* Ag$_{2}$CuPO$_{4}$ in P1, no. 1: r2SCAN meta-GGA isochoric specific heat capacity (298 K) 0.405 J/(g K)
* Ba$_{3}$P$_{4}$O$_{13}$ (barium tetrapolyphosphate) in P$\bar{1}$, no. 2: r2SCAN meta-GGA isochoric specific heat capacity (298 K) 0.451 J/(g K)
* Mg(VO)$_{2}$(PO$_{4}$)$_{2}$ in P2$_{1}$/c, no. 14: r2SCAN+U isochoric specific heat capacity (298 K) 0.698 J/(g K)
* CsSbO2 in C2/c: r2SCAN meta-GGA isochoric specific heat capacity (298 K) 0.296 J/(g K)